At the r²SCAN level, monoclinic BaTe3O8 in C2/c, monoclinic shows a valence-band Fröhlich constant of 5.68 and a mean polar LO phonon energy of 55 meV.
At the r²SCAN level, La4N2Se2S in C2/m shows a valence-band Fröhlich constant of 1.86, a hole polaron binding energy of 69 meV, an effective mass of the hole polaron of 1.1 m₀ and a mean polar LO phonon energy of 36 meV.
At the r²SCAN+rVV10 and r²SCAN level, monoclinic Sr4SeS3 in C2/m, monoclinic shows a valence-band Fröhlich constant of 2.27, a hole polaron binding energy of 78 meV, an effective mass of the hole polaron of 1.2 m₀ and a mean polar LO phonon energy of 33 meV.